DFT results

formula & space group & case & functional & result \\
\hline
ZnSnP2 & P-4m2, #115 & - & DFT-r2SCAN & lowest zone-centre optic mode frequency (negative when imaginary) 84.92 cm-1 \\
LaGe2NbO8 & I-4, #82 & - & PET-MAD-S 1.6+D3(BJ) (machine-learned potential) & lowest zone-centre optic mode frequency (negative when imaginary) 56.40 cm-1; average κ_L at 300 K 2.101 W m⁻¹ K⁻¹; lattice thermal conductivity κ_⊥ (normal to c) at 300 K 2.443 W m⁻¹ K⁻¹; lattice thermal conductivity in the c direction at 300 K 1.417 W m⁻¹ K⁻¹; average κ_L at 300 K (isotopically pure) 2.104 W m⁻¹ K⁻¹ \\
ordered GaP0.2As0.8 & I-4, #82 & - & HISS & lowest zone-centre optic mode frequency (negative when imaginary) 104.0 cm-1 \\
ZrCo4Sn & F-43m, #216 & - & DFT-r2SCAN & lowest zone-centre optic mode frequency (negative when imaginary) 73.73 cm-1 \\
CaGeIn4S8 & R3m, #160 & - & DFT-r2SCAN & lowest zone-centre optic mode frequency (negative when imaginary) 48.55 cm-1 \\
ReRh2 & Immm, #71 & - & DFT-PBEsol & lowest zone-centre optic mode frequency (negative when imaginary) 140.4 cm-1; electron-phonon interaction constant lambda 0.530; mean free path of electrons at 300 K 6.102 nm \\
Ga2TeSe & R3m & - & rev-vdW-DF2 & lowest zone-centre optic mode frequency (negative when imaginary) 50.02 cm-1 \\
MgLa2TiO6 & C2/m, #12 & +2.4% uniaxial strain along [001] & DFT-r2SCAN & lowest zone-centre optic mode frequency (negative when imaginary) 74.87 cm-1; relative permittivity ε_r (electronic contribution, averaged over directions) 4.861; n_∞ (orientational average) 2.205 \\